Calculated properties

When CrPt5 [No. 6] is calculated with DFT (PBEsol), the unit cell volume (6 atoms) is 88.12 Å³ and the volume per atom is 14.69 Å³.

We ran r2SCAN+rVV10 on La6PdSb2 [No. 189] and found that its volume of the unit cell (Z = 1) is 282.2 Å³ and its volume per atom is 31.36 Å³.

We ran PET-OMat-S (machine-learned potential) on Zr6ZnP2 [No. 189] and found that its unit cell volume (9 atoms) is 173.2 Å³ and its volume per atom is 19.25 Å³.

When Rb4PdAs2S8 [No. 2] is calculated with r2SCAN+rVV10, the cell volume is 424.2 Å³, the number of atoms in the cell is 15 and the volume per atom is 28.28 Å³.

When crocoite (PbCrO4) is calculated with r2SCAN meta-GGA, the unit-cell volume (24 atoms) is 352.8 Å³.

When Sn3ICl5 [No. 38] is calculated with optB86b-vdW, the unit cell volume (18 atoms) is 500.0 Å³.

When ZrTa3Ga2 [No. 42] is calculated with DFT (PBEsol), the unit-cell volume (Z = 4) is 411.8 Å³ and the volume per atom is 17.16 Å³.

We ran r2SCAN meta-GGA on Mg2Pd2Pt3 [No. 12] and found that its unit cell volume (14 atoms) is 215.0 Å³.

When Sr3Rh3P [No. 12] is calculated with r2SCAN meta-GGA, the cell volume is 683.8 Å³ and the number of formula units Z is 4.

We ran PBE+D3(BJ) on TiS2 [No. 164] and found that its volume of the unit cell is 53.79 Å³ and its number of formula units Z is 1.

We ran r2SCAN meta-GGA on ThNi2Sn2 [P4/nmm] and found that its unit cell volume (10 atoms) is 197.1 Å³ and its volume per atom is 19.71 Å³.

We ran r2SCAN meta-GGA on PtSi2 [No. 12] and found that its cell volume V (Z = 4) is 188.1 Å³.

When Ag2Pd3Sn [No. 12] is calculated with r2SCAN meta-GGA, the volume of the conventional unit cell (Z = 2) is 198.0 Å³ and the volume per atom is 16.50 Å³.

We ran DFT-LDA on InRuAs [P-62m] and found that its volume of the conventional unit cell (Z = 3) is 153.2 Å³.

We ran r2SCAN meta-GGA on Ge3As2Te3 [No. 160] and found that its unit cell volume (hexagonal axes) is 643.0 Å³ and its number of atoms in the cell is 24.

When Mn2W [No. 139] is calculated with r2SCAN meta-GGA, the unit-cell volume (Z = 2) is 84.82 Å³ and the volume per atom is 14.14 Å³.